With r²SCAN, we obtain for TmMoO4Cl (space group C2/m) an average self-force constant of Tm of 189 N/m, an average self-force constant of Mo of 971 N/m, an average self-force constant of O of 266 N/m and an average self-force constant of Cl of 73 N/m. Calculations on CuSbS3 (space group R-3) with r²SCAN+rVV10 yield an average self-force constant of Cu of 102 N/m, an average self-force constant of Sb of 203 N/m and an average self-force constant of S of 135 N/m. Calculations on LaGaTeO6 (space group P-31c) with r²SCAN yield an average self-force constant of La of 151 N/m, an average self-force constant of Ga of 285 N/m, an average self-force constant of Te of 765 N/m and an average self-force constant of O of 225 N/m. With r²SCAN+rVV10, we obtain for Ag2CdSiSe4 (space group I-42m) an average self-force constant of Ag of 53 N/m, an average self-force constant of Cd of 78 N/m, an average self-force constant of Si of 224 N/m and an average self-force constant of Se of 134 N/m.